DFT results

r²SCAN+U gives NiTiTeO6 [P-31c] a phonon contribution to the entropy (T = 50 K) of 7.2 J/(mol K), a phonon contribution to the entropy (T = 100 K) of 31.5 J/(mol K), a phonon contribution to the entropy (T = 200 K) of 92.7 J/(mol K), a phonon contribution to the entropy (T = 298 K) of 149.4 J/(mol K), a phonon contribution to the entropy (T = 600 K) of 279.9 J/(mol K) and a phonon contribution to the entropy (T = 1000 K) of 388.8 J/(mol K).
r2SCAN meta-GGA gives the titanium tin oxide TiSn₂O₄ [#135] a phonon contribution to the entropy (T = 50 K) of 19.6 J/(mol K), a phonon contribution to the entropy (T = 100 K) of 52.5 J/(mol K), a phonon contribution to the entropy (T = 200 K) of 116.2 J/(mol K), a phonon contribution to the entropy (T = 298 K) of 167.3 J/(mol K), a phonon contribution to the entropy (T = 600 K) of 275.8 J/(mol K) and a phonon contribution to the entropy (T = 1000 K) of 361.9 J/(mol K).
r²SCAN+U gives the magnesium zinc manganese oxide MgZnMnO₄ [#74] a phonon contribution to the entropy (T = 50 K) of 3.5 J/(mol K), a phonon contribution to the entropy (T = 100 K) of 18.9 J/(mol K), a phonon contribution to the entropy (T = 200 K) of 62.3 J/(mol K), a phonon contribution to the entropy (T = 298 K) of 106.4 J/(mol K), a phonon contribution to the entropy (T = 600 K) of 208.6 J/(mol K) and a phonon contribution to the entropy (T = 1000 K) of 292.6 J/(mol K).
r²SCAN+rVV10 predicts that Cs₂O₂ (cesium peroxide) [#71] has a phonon contribution to the entropy (T = 50 K) of 29.6 J/(mol K), a phonon contribution to the entropy (T = 100 K) of 67.2 J/(mol K), a phonon contribution to the entropy (T = 200 K) of 120.0 J/(mol K), a phonon contribution to the entropy (T = 298 K) of 154.8 J/(mol K), a phonon contribution to the entropy (T = 600 K) of 220.4 J/(mol K) and a phonon contribution to the entropy (T = 1000 K) of 270.0 J/(mol K). In the lab, it shows a standard entropy of 144.34 J/(mol K) (298.15 K).
r2SCAN meta-GGA predicts that the bismuth copper sulfide BiCu₃S₄ [#121] has a phonon contribution to the entropy (T = 50 K) of 40.0 J/(mol K), a phonon contribution to the entropy (T = 100 K) of 102.4 J/(mol K), a phonon contribution to the entropy (T = 200 K) of 205.6 J/(mol K), a phonon contribution to the entropy (T = 298 K) of 276.8 J/(mol K), a phonon contribution to the entropy (T = 600 K) of 410.4 J/(mol K) and a phonon contribution to the entropy (T = 1000 K) of 511.2 J/(mol K).
r2SCAN meta-GGA gives epsilon-cobalt (Co) [#213] a phonon contribution to the entropy (T = 50 K) of 2.3 J/(mol K), a phonon contribution to the entropy (T = 100 K) of 8.9 J/(mol K), a phonon contribution to the entropy (T = 200 K) of 21.3 J/(mol K), a phonon contribution to the entropy (T = 298 K) of 30.2 J/(mol K), a phonon contribution to the entropy (T = 600 K) of 46.9 J/(mol K) and a phonon contribution to the entropy (T = 1000 K) of 59.5 J/(mol K). In the lab, Co (α) shows a standard entropy of 7.18 cal/(mol K) (298 K).
r2SCAN meta-GGA gives Gd2Si2O7 [C2/m] a phonon contribution to the entropy (T = 50 K) of 16 J/(mol K), a phonon contribution to the entropy (T = 100 K) of 55 J/(mol K), a phonon contribution to the entropy (T = 200 K) of 134 J/(mol K), a phonon contribution to the entropy (T = 298 K) of 202 J/(mol K), a phonon contribution to the entropy (T = 600 K) of 356 J/(mol K) and a phonon contribution to the entropy (T = 1000 K) of 486 J/(mol K).
r2SCAN meta-GGA gives the lanthanum aluminum sulfide La₃Al₅S₁₂ [#230] a phonon contribution to the entropy (T = 50 K) of 38 J/(mol K), a phonon contribution to the entropy (T = 100 K) of 144 J/(mol K), a phonon contribution to the entropy (T = 200 K) of 360 J/(mol K), a phonon contribution to the entropy (T = 298 K) of 526 J/(mol K), a phonon contribution to the entropy (T = 600 K) of 852 J/(mol K) and a phonon contribution to the entropy (T = 1000 K) of 1100 J/(mol K).
r2SCAN meta-GGA predicts that the barium vanadium oxide Ba₃V₄O₁₃ [#15] has a phonon contribution to the entropy (T = 50 K) of 64 J/(mol K), a phonon contribution to the entropy (T = 100 K) of 172 J/(mol K), a phonon contribution to the entropy (T = 200 K) of 354 J/(mol K), a phonon contribution to the entropy (T = 298 K) of 492 J/(mol K), a phonon contribution to the entropy (T = 600 K) of 784 J/(mol K) and a phonon contribution to the entropy (T = 1000 K) of 1024 J/(mol K).
r2SCAN meta-GGA predicts that Fe₂Co₃ intermetallic [#139] has a phonon contribution to the entropy (T = 50 K) of 3.5 J/(mol K), a phonon contribution to the entropy (T = 100 K) of 25.0 J/(mol K), a phonon contribution to the entropy (T = 200 K) of 80.0 J/(mol K), a phonon contribution to the entropy (T = 298 K) of 122.5 J/(mol K), a phonon contribution to the entropy (T = 600 K) of 205.0 J/(mol K) and a phonon contribution to the entropy (T = 1000 K) of 267.5 J/(mol K).
r²SCAN+rVV10 predicts that the silver magnesium aluminum selenide AgMg₂AlSe₄ [#121] has a phonon contribution to the entropy (T = 50 K) of 44.8 J/(mol K), a phonon contribution to the entropy (T = 100 K) of 108.8 J/(mol K), a phonon contribution to the entropy (T = 200 K) of 208.8 J/(mol K), a phonon contribution to the entropy (T = 298 K) of 279.2 J/(mol K), a phonon contribution to the entropy (T = 600 K) of 412.8 J/(mol K) and a phonon contribution to the entropy (T = 1000 K) of 513.6 J/(mol K).
r²SCAN+U+rVV10 predicts that Cr2O5 [Pmmn] has a phonon contribution to the entropy (T = 50 K) of 9.1 J/(mol K), a phonon contribution to the entropy (T = 100 K) of 30.8 J/(mol K), a phonon contribution to the entropy (T = 200 K) of 79.1 J/(mol K), a phonon contribution to the entropy (T = 298 K) of 121.8 J/(mol K), a phonon contribution to the entropy (T = 600 K) of 219.8 J/(mol K) and a phonon contribution to the entropy (T = 1000 K) of 302.4 J/(mol K).
r²SCAN+U gives the barium strontium manganese oxide BaSrMn₂O₅ [#123] a phonon contribution to the entropy (T = 50 K) of 10.8 J/(mol K), a phonon contribution to the entropy (T = 100 K) of 45.0 J/(mol K), a phonon contribution to the entropy (T = 200 K) of 126.0 J/(mol K), a phonon contribution to the entropy (T = 298 K) of 193.5 J/(mol K), a phonon contribution to the entropy (T = 600 K) of 333.9 J/(mol K) and a phonon contribution to the entropy (T = 1000 K) of 445.5 J/(mol K).
r2SCAN meta-GGA predicts that YMn2Ge2 [I4/mmm] has a phonon contribution to the entropy (T = 50 K) of 14.5 J/(mol K), a phonon contribution to the entropy (T = 100 K) of 54.0 J/(mol K), a phonon contribution to the entropy (T = 200 K) of 120.5 J/(mol K), a phonon contribution to the entropy (T = 298 K) of 166.0 J/(mol K), a phonon contribution to the entropy (T = 600 K) of 250.5 J/(mol K) and a phonon contribution to the entropy (T = 1000 K) of 313.5 J/(mol K).
r²SCAN+rVV10 predicts that MgCl₂·H₂O [#62] has a phonon contribution to the entropy (T = 50 K) of 10.8 J/(mol K), a phonon contribution to the entropy (T = 100 K) of 38.4 J/(mol K), a phonon contribution to the entropy (T = 200 K) of 90.6 J/(mol K), a phonon contribution to the entropy (T = 298 K) of 130.8 J/(mol K), a phonon contribution to the entropy (T = 600 K) of 211.8 J/(mol K) and a phonon contribution to the entropy (T = 1000 K) of 276.6 J/(mol K). When MgCl2·H2O (Pnma) is measured, the standard entropy is 137.2 J/(mol K) for MgCl2(H2O)1 (298 K).
r2SCAN meta-GGA predicts that SrCaAg2P2 [P-3m1] has a phonon contribution to the entropy (T = 50 K) of 28.8 J/(mol K), a phonon contribution to the entropy (T = 100 K) of 83.4 J/(mol K), a phonon contribution to the entropy (T = 200 K) of 166.8 J/(mol K), a phonon contribution to the entropy (T = 298 K) of 222.0 J/(mol K), a phonon contribution to the entropy (T = 600 K) of 323.4 J/(mol K) and a phonon contribution to the entropy (T = 1000 K) of 399.0 J/(mol K).
r²SCAN+U predicts that MgMnGe₂O₆ [#15] has a phonon contribution to the entropy (T = 50 K) of 8 J/(mol K), a phonon contribution to the entropy (T = 100 K) of 37 J/(mol K), a phonon contribution to the entropy (T = 200 K) of 109 J/(mol K), a phonon contribution to the entropy (T = 298 K) of 174 J/(mol K), a phonon contribution to the entropy (T = 600 K) of 320 J/(mol K) and a phonon contribution to the entropy (T = 1000 K) of 440 J/(mol K).
r2SCAN meta-GGA gives Ga₂MoO₄(SeO₃)₂ [#62] a phonon contribution to the entropy (T = 50 K) of 21 J/(mol K), a phonon contribution to the entropy (T = 100 K) of 75 J/(mol K), a phonon contribution to the entropy (T = 200 K) of 190 J/(mol K), a phonon contribution to the entropy (T = 298 K) of 288 J/(mol K), a phonon contribution to the entropy (T = 600 K) of 507 J/(mol K) and a phonon contribution to the entropy (T = 1000 K) of 686 J/(mol K).
r²SCAN+rVV10 gives NH₄BAsO₄F [#9] a phonon contribution to the entropy (T = 100 K) of 37 J/(mol K), a phonon contribution to the entropy (T = 200 K) of 96 J/(mol K), a phonon contribution to the entropy (T = 298 K) of 149 J/(mol K), a phonon contribution to the entropy (T = 600 K) of 276 J/(mol K) and a phonon contribution to the entropy (T = 1000 K) of 394 J/(mol K).
r2SCAN meta-GGA predicts that Ca₁₀(PO₄)₆Te [#147] has a phonon contribution to the entropy (T = 50 K) of 53 J/(mol K), a phonon contribution to the entropy (T = 100 K) of 205 J/(mol K), a phonon contribution to the entropy (T = 200 K) of 521 J/(mol K), a phonon contribution to the entropy (T = 298 K) of 783 J/(mol K), a phonon contribution to the entropy (T = 600 K) of 1357 J/(mol K) and a phonon contribution to the entropy (T = 1000 K) of 1837 J/(mol K).
r2SCAN meta-GGA predicts that the silver magnesium rhodium fluoride AgMgRhF₆ [#163] has a phonon contribution to the entropy (T = 50 K) of 25.2 J/(mol K), a phonon contribution to the entropy (T = 100 K) of 70.2 J/(mol K), a phonon contribution to the entropy (T = 200 K) of 155.7 J/(mol K), a phonon contribution to the entropy (T = 298 K) of 225.0 J/(mol K), a phonon contribution to the entropy (T = 600 K) of 366.3 J/(mol K) and a phonon contribution to the entropy (T = 1000 K) of 477.9 J/(mol K).
r2SCAN meta-GGA gives the cesium samarium oxide CsSmO₂ [#194] a phonon contribution to the entropy (T = 50 K) of 15.6 J/(mol K), a phonon contribution to the entropy (T = 100 K) of 42.8 J/(mol K), a phonon contribution to the entropy (T = 200 K) of 88.8 J/(mol K), a phonon contribution to the entropy (T = 298 K) of 122.8 J/(mol K), a phonon contribution to the entropy (T = 600 K) of 188.4 J/(mol K) and a phonon contribution to the entropy (T = 1000 K) of 238.4 J/(mol K).
r2SCAN meta-GGA predicts that the bismuth indium gallium sulfide BiInGa₂S₆ [#15] has a phonon contribution to the entropy (T = 50 K) of 47 J/(mol K), a phonon contribution to the entropy (T = 100 K) of 121 J/(mol K), a phonon contribution to the entropy (T = 200 K) of 244 J/(mol K), a phonon contribution to the entropy (T = 298 K) of 331 J/(mol K), a phonon contribution to the entropy (T = 600 K) of 497 J/(mol K) and a phonon contribution to the entropy (T = 1000 K) of 623 J/(mol K).
r²SCAN+rVV10 gives CaB₂N₂H₁₀ (calcium amidoborane) [#5] a phonon contribution to the entropy (T = 50 K) of 10 J/(mol K), a phonon contribution to the entropy (T = 100 K) of 38 J/(mol K), a phonon contribution to the entropy (T = 200 K) of 96 J/(mol K), a phonon contribution to the entropy (T = 298 K) of 146 J/(mol K), a phonon contribution to the entropy (T = 600 K) of 274 J/(mol K) and a phonon contribution to the entropy (T = 1000 K) of 405 J/(mol K).